[r2SCAN+U] orthorhombic YCoO3: compliances at 0 K (S11) = 4.87 1/TPa, compliances at 0 K (S22) = 3.04 1/TPa, compliances at 0 K (S33) = 4.63 1/TPa, compliances at 0 K (S12) = -0.87 1/TPa, compliances at 0 K (S13) = -2.31 1/TPa, compliances at 0 K (S23) = -0.74 1/TPa
[r²SCAN] Zn2SeS in P3m1, trigonal: compliances at 0 K (S11 + S12) = 6.96 1/TPa, compliances at 0 K (S13) = -2.00 1/TPa, compliances at 0 K (S33) = 8.46 1/TPa
[r²SCAN] Bi2MgO6 in P4_2/mnm, tetragonal: compliances at 0 K (S11 + S12) = 4.64 1/TPa, compliances at 0 K (S13) = -1.60 1/TPa, compliances at 0 K (S33) = 4.57 1/TPa